Simulation summary

| Compound | Symmetry | Theory | Remark | Result |
|---|---|---|---|---|
| Zr6C3N2 | C2/m, monoclinic | DFT-r2SCAN | - | stiffness coefficient c46 1.4 GPa |
| MgPtSi | Pnma, orthorhombic | DFT-r2SCAN | - | stiffness coefficient c11 195 GPa; stiffness coefficient c12 58.0 GPa; stiffness coefficient c13 85.7 GPa; stiffness coefficient c22 218 GPa; stiffness coefficient c23 139 GPa; stiffness coefficient c33 243 GPa |
| Nb6RuPt | Pm-3, cubic | DFT-r2SCAN | - | stiffness coefficient c11 420 GPa; stiffness coefficient c12 120 GPa; stiffness coefficient c44 75.1 GPa |
| Sr3LaSe4 | Cmmm, orthorhombic | r2SCAN+rVV10 | - | stiffness coefficient c44 22.7 GPa; stiffness coefficient c55 58.3 GPa; stiffness coefficient c66 22.9 GPa |
| BaSeS3 | P2_1/m, monoclinic | r2SCAN+rVV10 | - | stiffness coefficient c46 -5.3 GPa |
| ScSi3 | Cmcm, orthorhombic | DFT-r2SCAN | - | stiffness coefficient c44 71.8 GPa; stiffness coefficient c55 103 GPa; stiffness coefficient c66 74.2 GPa |
| C14H20O2 | P-1, triclinic | r2SCAN+rVV10 | - | stiffness coefficient c44 9.7 GPa; stiffness coefficient c55 6.6 GPa; stiffness coefficient c66 8.1 GPa; stiffness coefficient c14 5.8 GPa; stiffness coefficient c15 2.6 GPa; stiffness coefficient c16 3.0 GPa |
| NiGaO3 | P-1, triclinic | r2SCAN+U | - | stiffness coefficient c24 12.7 GPa; stiffness coefficient c25 2.8 GPa; stiffness coefficient c26 2.9 GPa; stiffness coefficient c34 15.2 GPa; stiffness coefficient c35 -15.9 GPa; stiffness coefficient c36 6.1 GPa |
| YSc2P3 | P-3m1 | DFT-r2SCAN | - | stiffness coefficient c11 182 GPa; stiffness coefficient c12 49.5 GPa; stiffness coefficient c13 60.8 GPa; stiffness coefficient c33 170 GPa; stiffness coefficient c44 78.0 GPa; stiffness coefficient c14 16.8 GPa |
| Gd2Ti4O11 | C2/c, monoclinic | DFT-r2SCAN | - | stiffness coefficient c44 79.6 GPa; stiffness coefficient c55 80.2 GPa; stiffness coefficient c66 65.9 GPa; stiffness coefficient c15 15.7 GPa; stiffness coefficient c25 -7.4 GPa; stiffness coefficient c35 -5.5 GPa |
| MgHg2 | I4/mmm, tetragonal | DFT-r2SCAN | - | stiffness coefficient c11 54.0 GPa; stiffness coefficient c12 44.5 GPa; stiffness coefficient c13 38.1 GPa; stiffness coefficient c33 128 GPa; stiffness coefficient c44 19.0 GPa; stiffness coefficient c66 3.2 GPa |
| C11H14N2O2 | C2/c, monoclinic | r2SCAN+rVV10 | - | stiffness coefficient c44 11.9 GPa; stiffness coefficient c55 6.1 GPa; stiffness coefficient c66 8.8 GPa; stiffness coefficient c15 -0.7 GPa; stiffness coefficient c25 -0.8 GPa; stiffness coefficient c35 -2.0 GPa |
| TlC3H2S | P-1, triclinic | DFT-r2SCAN | - | stiffness coefficient c11 29.2 GPa; stiffness coefficient c12 11.1 GPa; stiffness coefficient c13 8.3 GPa; stiffness coefficient c22 21.2 GPa; stiffness coefficient c23 14.6 GPa; stiffness coefficient c33 56.1 GPa |
| Y4Co2InGe4 | C2/m, monoclinic | DFT-r2SCAN | - | stiffness coefficient c46 5.7 GPa |
| Ni5Pt2 | C2/m, monoclinic | DFT-r2SCAN | - | stiffness coefficient c46 0.1 GPa |
| C2H14F2Fe2N2O10S2 | P-1, triclinic | r2SCAN+U+rVV10 | - | stiffness coefficient c44 20.8 GPa; stiffness coefficient c55 15.4 GPa; stiffness coefficient c66 23.0 GPa; stiffness coefficient c14 1.0 GPa; stiffness coefficient c15 1.6 GPa; stiffness coefficient c16 -1.9 GPa |
| SrMg11Pd | C2/m, monoclinic | DFT-r2SCAN | - | stiffness coefficient c46 0.9 GPa |
| GaAlCr2O6 | R3, rhombohedral | r2SCAN+U | - | stiffness coefficient c11 418 GPa; stiffness coefficient c12 170 GPa; stiffness coefficient c13 148 GPa; stiffness coefficient c33 379 GPa; stiffness coefficient c44 127 GPa; stiffness coefficient c14 7.3 GPa |
| ZrMoN2 | Pnma, orthorhombic | DFT-r2SCAN | - | stiffness coefficient c11 515 GPa; stiffness coefficient c12 112 GPa; stiffness coefficient c13 223 GPa; stiffness coefficient c22 518 GPa; stiffness coefficient c23 216 GPa; stiffness coefficient c33 499 GPa |
| Y4CTe2S | P2/m, monoclinic | DFT-r2SCAN | - | stiffness coefficient c46 15.1 GPa |
| Y2PdSn3 | Cm, monoclinic | DFT-r2SCAN | - | stiffness coefficient c11 117 GPa; stiffness coefficient c12 72.6 GPa; stiffness coefficient c13 39.5 GPa; stiffness coefficient c22 114 GPa; stiffness coefficient c23 66.6 GPa; stiffness coefficient c33 118 GPa |
| Hf2V3P2 | C2/m, monoclinic | DFT-r2SCAN | - | stiffness coefficient c46 4.1 GPa |
| CaAgScTe3 | P21/m | r2SCAN+rVV10 | - | stiffness coefficient c46 -0.3 GPa |
| Al3CrO6 | R3, rhombohedral | r2SCAN+U | - | stiffness coefficient c11 468 GPa; stiffness coefficient c12 162 GPa; stiffness coefficient c13 135 GPa; stiffness coefficient c33 453 GPa; stiffness coefficient c44 149 GPa; stiffness coefficient c14 12.6 GPa |
| V2Rh9Pd | P4/mmm, tetragonal | DFT-r2SCAN | - | stiffness coefficient c11 405 GPa; stiffness coefficient c12 207 GPa; stiffness coefficient c13 192 GPa; stiffness coefficient c33 415 GPa; stiffness coefficient c44 175 GPa; stiffness coefficient c66 202 GPa |
| Pd5InBi2 | I4/mmm | DFT-r2SCAN | - | stiffness coefficient c11 159 GPa; stiffness coefficient c12 66.6 GPa; stiffness coefficient c13 100 GPa; stiffness coefficient c33 102 GPa; stiffness coefficient c44 33.4 GPa; stiffness coefficient c66 6.2 GPa |
| C8H5Mn2NO8 | P-1, triclinic | r2SCAN+rVV10 | - | stiffness coefficient c24 1.1 GPa; stiffness coefficient c25 0.0 GPa; stiffness coefficient c26 1.6 GPa; stiffness coefficient c34 0.7 GPa; stiffness coefficient c35 10.8 GPa; stiffness coefficient c36 1.6 GPa |
| TaNb6W | P4/mmm | DFT-r2SCAN | - | stiffness coefficient c11 236 GPa; stiffness coefficient c12 191 GPa; stiffness coefficient c13 150 GPa; stiffness coefficient c33 274 GPa; stiffness coefficient c44 21.4 GPa; stiffness coefficient c66 62.0 GPa |
| LaRh2Si2 | I4/mmm, tetragonal | DFT-r2SCAN | - | stiffness coefficient c11 245 GPa; stiffness coefficient c12 116 GPa; stiffness coefficient c13 87.6 GPa; stiffness coefficient c33 151 GPa; stiffness coefficient c44 100 GPa; stiffness coefficient c66 123 GPa |
| Fe2Pt | C2/m, monoclinic | DFT-r2SCAN | - | stiffness coefficient c11 242 GPa; stiffness coefficient c12 202 GPa; stiffness coefficient c13 139 GPa; stiffness coefficient c22 213 GPa; stiffness coefficient c23 182 GPa; stiffness coefficient c33 267 GPa |
| NiPd6Ga2 | Fmmm, orthorhombic | DFT-r2SCAN | - | stiffness coefficient c44 75.7 GPa; stiffness coefficient c55 50.1 GPa; stiffness coefficient c66 90.2 GPa |
| brannerite-type CuV2O6 | C2/m | DFT-r2SCAN | elastically unstable | stiffness coefficient c46 -66.3 GPa |